Crystal  Symmetry  Theory  Result
SrSc2HfO6  R3, rhombohedral  r2SCAN  cell volume V (hexagonal axes) 386.4 Å³; number of atoms in the cell 30; volume per atom 12.88 Å³
ferberite (iron tungstate)  -  r2SCAN+U  cell volume V (Z = 2) 135.2 Å³